Simulation summary

We ran r2SCAN on Ra3CdSi2O8 (P-3m1) and found that its average Bader volume of Ra is 26.4 Å^3, its average Bader volume of Cd is 13.7 Å^3, its average Bader volume of Si is 2.8 Å^3 and its average Bader volume of O is 15.5 Å^3.